DFT results

formula	symmetry	system	theory	remark	result
β-gallium sesquioxide	-	F substituting for O complexed with In substituting for Ga	r²SCAN	-	pairing energy (F_O^+ + In_Ga^0 -> (F_O–In_Ga)^+, positive = bound) 0.01 eV
monoclinic HfO2	P21/c	C on O's site next to interstitial H	HSE	-	pairing energy (C_O^2+ + H_i^+ -> (C_O–H_i)^3+, positive = bound) 1.06 eV; pairing energy (C_O^0 + H_i^+ -> (C_O–H_i)^+, positive = bound) 1.84 eV; pairing energy (C_O^2- + H_i^+ -> (C_O–H_i)^-, positive = bound) 1.92 eV; pairing energy (C_O^2- + H_i^- -> (C_O–H_i)^3-, positive = bound) -0.19 eV
hafnium zirconate	Pc	Al substituting for Zr complexed with Ga substituting for Hf, an ordered alloy	HSE	-	pairing energy (EF at midgap, positive = bound) 0.14 eV
monoclinic ZrO2	P21/c	Mg on Zr's site next to interstitial H	PBE0	-	pairing energy (Mg_Zr^2- + H_i^+ -> (Mg_Zr–H_i)^-, positive = bound) 0.95 eV; pairing energy (Mg_Zr^2- + H_i^- -> (Mg_Zr–H_i)^3-, positive = bound) -0.18 eV
wurtzite GaN	P63mc	Sc on Ga's site next to interstitial N	r²SCAN	-	pairing energy (Sc_Ga^0 + N_i^2+ -> (Sc_Ga–N_i)^2+, positive = bound) 0.31 eV; pairing energy (Sc_Ga^0 + N_i^+ -> (Sc_Ga–N_i)^+, positive = bound) 0.18 eV; pairing energy (Sc_Ga^0 + N_i^0 -> (Sc_Ga–N_i)^0, positive = bound) 0.79 eV; pairing energy (Sc_Ga^0 + N_i^- -> (Sc_Ga–N_i)^-, positive = bound) 1.00 eV
alpha-quartz germanium(IV) oxide	P3121	P substituting for Ge complexed with a Ge vacancy defect	PBE0	the host may rearrange around P_Ge–v_Ge(+1); P_Ge–v_Ge can rearrange into a lower defect; v_Ge can rearrange into a lower defect	pairing energy (P_Ge^+ + Vac_Ge^0 -> (P_Ge–Vac_Ge)^+, positive = bound) 1.27 eV
zinc blende SiGe	-	B substituting for Ge complexed with B substituting for Ge, an ordered alloy	HSE	-	pairing energy (EF at the VBM, positive = bound) -0.45 eV; pairing energy (EF at midgap, positive = bound) -0.45 eV; pairing energy (EF at the CBM, positive = bound) -0.45 eV; pairing energy (neutral defects, positive = bound) -0.45 eV
4H-carborundum	-	Sc substituting for Si complexed with Ti substituting for Si	r²SCAN	-	pairing energy (Sc_Si^0 + Ti_Si^0 -> (Sc_Si–Ti_Si)^0, positive = bound) 0.06 eV; pairing energy (Sc_Si^- + Ti_Si^0 -> (Sc_Si–Ti_Si)^-, positive = bound) 0.11 eV
InGaZnO4	P2/m	Al on Ga's site next to N on O's site, an ordered alloy	r²SCAN	Al_Ga–N_O(+5) may not be converged; N_O(+5) may not be converged	pairing energy (Al_Ga^0 + N_O^5+ -> (Al_Ga–N_O)^5+, positive = bound) -0.01 eV